Computed values

eulytite (Bi$_{4}$Si$_{3}$O$_{12}$); vdW-DF3-opt2; unit-cell volume (Z = 4): 1096 Å³; volume per atom: 14.42 Å³
Te-I; rVV10; conventional cell volume (3 atoms): 105.7 Å³; volume per atom: 35.25 Å³
VTiSi$_{2}$C$_{4}$ (space group Pm, no. 6); PET-MAD-S 1.6 (machine-learned potential); volume of the conventional unit cell (8 atoms): 90.16 Å³
Cd4Ga3Al5S16 (space group I-4); r2SCANh; volume of the unit cell: 1273 Å³; number of atoms in the cell: 56
Sn$_{20}$Cu$_{3}$K$_{4}$ (space group R3, no. 146); PBEsol; unit cell volume (hexagonal axes, 81 atoms): 2526 Å³
LiF (space group Fm-3m); SCAN; conventional cell volume (8 atoms): 64.57 Å³
Ru$_{2}$SiB$_{2}$ (space group Cmmm, no. 65); r2SCAN; unit-cell volume (10 atoms): 102.4 Å³; volume per atom: 10.24 Å³
HfSn2SSe5 (space group P3m1); r2SCAN+D3(BJ); volume of the conventional unit cell: 229.5 Å³; number of atoms in the cell: 9; volume per atom: 25.50 Å³
Sr2Rh4NiBi3 (space group P-4m2); MACE-MPA-0 (machine-learned potential); cell volume: 225.4 Å³; number of formula units Z: 1
RbB4N4 (space group P-6m2); r2SCAN+rVV10; cell volume V (Z = 3): 485.5 Å³
SnAl$_{4}$SiTe$_{2}$ (space group I$\bar{4}$, no. 82); mBEEF; volume of the unit cell (16 atoms): 450.2 Å³
Mg5Pd4Ni (space group P4/mmm); r2SCAN; unit-cell volume: 152.5 Å³; number of formula units Z: 1; volume per atom: 15.25 Å³
alpha-GeS; r2SCAN+rVV10; unit cell volume: 168.4 Å³; number of formula units Z: 4
SnAuAg (space group F$\bar{4}$3m, no. 216); LDA; volume of the unit cell: 256.2 Å³; number of formula units Z: 4
Ta$_{3}$HfCN$_{3}$ (space group Pm$\bar{3}$m, no. 221); PBEsol; cell volume: 86.38 Å³; number of formula units Z: 1
TiVSiGe$_{3}$ (space group C2, no. 5); PBEsol; volume of the unit cell: 172.7 Å³; number of formula units Z: 2; volume per atom: 14.39 Å³
CrCa$_{2}$O$_{4}$ (space group I4/mmm, no. 139); PBEsol; cell volume V (Z = 2): 159.6 Å³
L11 AgSbTe$_{2}$; OFR2; volume of the unit cell (hexagonal axes, 12 atoms): 326.5 Å³
LaRhSe3 (space group Pnma); r2SCAN+rVV10; cell volume (Z = 4): 440.0 Å³; volume per atom: 22.00 Å³
Ni$_{8}$MnCa$_{3}$ (space group R3m, no. 160); r2SCAN; cell volume (hexagonal axes, Z = 3): 524.2 Å³; volume per atom: 14.56 Å³
MgAs$_{2}$ (space group Pna2$_{1}$, no. 33); MACE-MPA-0 (machine-learned potential); volume of the unit cell (12 atoms): 330.7 Å³
GaScSiO$_{5}$ (space group P2$_{1}$/c, no. 14); r2SCAN; unit cell volume (32 atoms): 393.9 Å³; volume per atom: 12.31 Å³
Al$_{2}$MgGe$_{2}$ (space group P$\bar{3}$m1, no. 164); PBEsol; cell volume (5 atoms): 97.60 Å³; volume per atom: 19.52 Å³
InGa2TeSSe (space group Cm); rVV10; cell volume: 682.9 Å³; number of atoms in the cell: 24